Computed values

- AsGa2P (space group Cm): BLYP calculated band gap 0.98 eV; vs expt.: GaP0.5As0.5 (alloy, F-43m): band gap = 2.05 eV